Cd2OS (space group Pnma)
functional: DFT (r2SCAN)
average QTAIM atomic volume of Cd: 17.7 Å³
average QTAIM atomic volume of O: 14.8 Å³
average QTAIM atomic volume of S: 25.4 Å³